Simulation summary

GaNaH3BP2O10 (C2/c, no. 15), conduction electrons by r²SCAN with spin–orbit coupling -> S (900 K, doping 1e+18 cm⁻³) -554 μV K⁻¹, S (900 K, doping 1e+19 cm⁻³) -358 μV K⁻¹, S (900 K, doping 1e+20 cm⁻³) -174 μV K⁻¹
Ti3Rh2Ir (P4/mmm) by r²SCAN -> shear modulus G 71.5 GPa, Young's modulus 193 GPa, Poisson's coefficient ν 0.35, density 10.1 g cm⁻³, inverse volume compressibility 208 GPa, Ranganathan–Ostoja-Starzewski anisotropy index 0.25
K2GeTeS2 (C2/m, no. 12) by r²SCAN+rVV10 -> Vzz(Ge) -8.97 ×10²¹ V/m², η of the EFG at Ge 0.67, absolute value of eQV_zz/h at the germanium nucleus 42.5 MHz, highest nuclear quadrupole resonance frequency of germanium 6.82 MHz, Vzz(Te) 67.9 ×10²¹ V/m², η of the EFG at Te 0.05
TiMoCSi (R3m, no. 160) by r²SCAN -> density of states within about 0.2 eV of the Fermi energy 0.735 states/eV per atom, average electron speed at the Fermi level 3.533 10⁵ m/s
ZnTi2O10P2 (Fdd2, no. 43) by r²SCAN -> conduction-band effective mass 10.00 m0
AlxGa1−xN (x = 0.375)–InxGa1−xN (x = 0.0625) heterointerface (substrate: GaN(0001)) by HSE06 with spin–orbit coupling -> CBO (In0.0625Ga0.9375N − Al0.375Ga0.625N) -0.605 eV, theoretical band gap of Al0.375Ga0.625N 3.881 eV, theoretical band gap of In0.0625Ga0.9375N 2.962 eV
stannite-type CdCu2SiTe4, ε_biax = +1.5% in the (001) plane by HSE -> lowest Γ-point phonon frequency excluding acoustic modes (imaginary reported as negative) 45.19 1/cm
MoNb5 (Cmmm, no. 65) by r²SCAN -> compression modulus 187 GPa
ordered PbSe0.5S0.25Te0.25 (Cm, no. 8), -1% uniaxial deformation along [001] by GFN1-xTB (tight binding) (remark: without LO-TO splitting) -> highest Γ-point phonon frequency 249 1/cm
Al3CrS6 (R3) by r²SCAN -> net spin moment 0.00 Bohr magnetons per atom
ordered K0.75Rb0.25TlS (P3m1, no. 156) by GGA-PBEsol -> S-wave velocity of the polycrystalline material 1.292 km s⁻¹, θD from elastic constants 135.9 K
YCa5Se6 (C2/m, no. 12) by r²SCAN+rVV10 -> elastic modulus c44 50.6 GPa, elastic modulus c55 50.2 GPa, elastic modulus c66 40.2 GPa, elastic modulus c15 -14.1 GPa, elastic modulus c25 14.6 GPa, elastic modulus c35 0.2 GPa
ZrSc2YN4 (R3m, no. 160) by r²SCAN -> compression modulus 211 GPa
Ni11Ta12B10 (P-6m2, no. 187) by revTPSS -> formation enthalpy -0.38 eV/atom
Rh5Sc2SiB2 (P4/mbm, no. 127) by r²SCAN -> temperature coefficient of resistivity at 300 K 0.37 % per K, electrical resistivity at 77 K 4.5 μΩ cm, ρ_wire (8 nm, 300 K, best of three axes) 16 μΩ cm, electronic mean free path λ at T = 300 K weighted by contribution to the current 10 nm, Drude momentum relaxation time at 300 K 17 fs, electronic contribution to the thermal conductivity at 300 K (Wiedemann–Franz law) 27 W m-1 K-1
Ti9Cd3CN2 (P-3m1) by HSE -> density of states within about 0.4 eV of the Fermi energy 0.512 states/eV per atom